{"formula": "NiPtF2", "sg": "R-3m", "xc": "r²SCAN+rVV10", "on-site magnetic moment m_Ni [μ_B]": 1.67, "on-site magnetic moment m_Pt [μ_B]": 0.50, "on-site magnetic moment m_F [μ_B]": 0.14}
{"formula": "WGaBiO6", "sg": "P-31c", "xc": "r²SCAN", "cell volume per atom [Å³ per atom]": 13}